DFT results

With r2SCAN meta-GGA, we obtain for the (116) face of Li2Zr3Pt2AuIn3 (I-4m2) a γ_surf of 1.7 J m⁻².
Calculations on the (110) face of cubic boron arsenide with r²SCAN+rVV10 yield a γ_surf of 1.8 J m⁻².
With r2SCAN meta-GGA, we obtain for the (111) face of Mn2NbGa (Fm-3m) a γ_surf of 1.5 J m⁻².
Calculations on the (010) face of CaLaO4 (Cm) (thickness t = 8.0 Å) with AM05 (remark: doubtful: it includes the strain energy of another functional's geometry) yield a γ_surf of 0.8 J m⁻².
With r2SCAN meta-GGA, we obtain for the (010) face of Ca5Ga2N4 (Cmce) (half a layer of N termination above half a layer of Ca, half a layer of Ca, half a layer of N and Ca) a γ_surf of 1.1 J m⁻².
With r²SCAN+U+rVV10, we obtain for the (101) face of triclinic copper tungstate (P-1) a γ_surf of 0.9 J m⁻².
Calculations on the (010) face of NaSO2Br (P2_1/m) (thickness t = 11.0 Å) with DFT-LDA (remark: doubtful: it includes the strain energy of another functional's geometry) yield a γ_surf of 0.2 J m⁻².
With r²SCAN+rVV10, we obtain for the (001) face of Ba5TeSe4 (Immm) (half a layer of BaTe termination above Se) a γ_surf of 0.6 J m⁻².
With r2SCAN meta-GGA, we obtain for the (100) face of skutterudite CeRu4Sb12 a γ_surf of 0.9 J m⁻².
With r²SCAN+rVV10, we obtain for the (211) surface of La4Bi2O3 (P42/nnm) a γ_surf of 0.9 J m⁻².
With r2SCAN meta-GGA, we obtain for the (103) surface of NbAs (I41md) a γ_surf of 2.0 J m⁻².
With r2SCAN meta-GGA, we obtain for the (11-20) face of MoPd2 (R-3m) (thickness t = 11.0 Å) a γ_surf of 1.9 J m⁻².
Calculations on the (001) face of SrMo5O8 (P2_1/c) with r2SCAN meta-GGA yield a γ_surf of 1.1 J m⁻².
With r2SCAN meta-GGA, we obtain for the (311) surface of ScAgSn (F-43m) a γ_surf of 1.4 J m⁻².
With r2SCAN meta-GGA, we obtain for the (010) face of Mn6Fe7 (P-1) a γ_surf of 2.1 J m⁻².
With r²SCAN+rVV10, we obtain for the (11-20) face of TlHg3Cd3GeAs3Se12 (R3) (remark: may be polar) a γ_surf of 0.5 J m⁻².